SrCaNI in P-3m1, P3m1 order with 50% unlike pairs by PET-OMat-S (machine-learned potential) → formation energy -1.20 eV/atom
trigonal YPd2AgGa2 in P-3m1 by PET-OMat-S (machine-learned potential) → formation energy -0.64 eV/atom